Within r²SCAN+rVV10, D019 Ti3Sn is found to have a cell volume V of 141.4 Å³, a number of formula units Z of 2 and a volume per atom of 17.67 Å³.
Within HSE, Cs2TeO2F4 [C2/m] is found to have a conventional cell volume (Z = 2) of 366.2 Å³.
caesium triborate [P212121, #19] was studied in BLYP, where its volume of the unit cell (36 atoms) equals 544.0 Å³.
Ca4HfPtO8 [P2/m, #10] was studied in GGA-PBEsol, where its unit cell volume equals 177.7 Å³ and its number of formula units Z equals 1.
Within PBE+D3(BJ), B4N2PAs [Imm2, #44] is found to have a unit cell volume (16 atoms) of 202.6 Å³.
Within r²SCAN, Al5P4As [I-4, #82] is found to have a conventional cell volume of 419.8 Å³ and a number of formula units Z of 2.
Within r²SCAN, ErTiSi [P4/nmm, #129] is found to have a unit cell volume of 120.5 Å³ and a number of formula units Z of 2.
Within GGA-PBEsol, TaNb2HfN4 [Pmm2, #25] is found to have a volume of the unit cell (Z = 1) of 87.06 Å³ and a volume per atom of 10.88 Å³.
Within r²SCAN, In2GaAlO6 [P-6m2, #187] is found to have a cell volume of 111.9 Å³ and a number of formula units Z of 1.
Within r²SCAN, Zr4W5Mo3 [R-3m, #166] is found to have a cell volume (hexagonal axes) of 663.1 Å³, a number of formula units Z of 3 and a volume per atom of 18.42 Å³.
Zr3Sn2C2 [R-3m, #166] was studied in r²SCAN, where its unit-cell volume (hexagonal axes) equals 372.1 Å³ and its number of formula units Z equals 3.
Within LDA, W2Ti2CuAl3 [P4mm, #99] is found to have a unit cell volume of 116.7 Å³ and a number of formula units Z of 1.